Ca3AsP (P21/c) was studied in r2SCAN+rVV10, where its E$_{hull}$ equals 36 meV per atom, its cohesive energy (E$_{coh}$) equals 3.97 eV/atom and its ρ$_{calc}$ equals 2.85 g/cm3.

the Ru-In-Sn compound Ru$_{2}$InSn (Fm$\bar{3}$m, #225) was studied in r2SCAN, where its intensity reflection coefficient at 450 nm equals 38 %, its intensity reflection coefficient at 550 nm equals 51 %, its intensity reflection coefficient at 633 nm equals 48 % and its intensity reflection coefficient at 650 nm equals 47 %.

Within HSE06, cesium lead titanium chloride (CsPb$_{2}$TiCl$_{8}$) (P$\bar{1}$, #2) is found to have a largest unsigned sphere-projected magnetic moment among titanium sites of 0.82 Bohr magnetons.

Within r2SCAN, titanium tantalum carbide (TiTaC$_{2}$) (P4/mmm, #123) is found to have a plasma energy ħω_p of 6.4 eV, a root mean square electron velocity on the Fermi surface of 0.78 ×10⁶ m/s, an ω$_{log}$ of 34 meV, a root-mean-square phonon energy ħω_2 weighted by electron–phonon coupling of 48 meV, a product λ⟨ω²⟩ of electron-phonon coupling strength and mean-square phonon energy of 1200 meV² and an energy below which phonons contribute 50% of the EPC constant λ of 33 meV.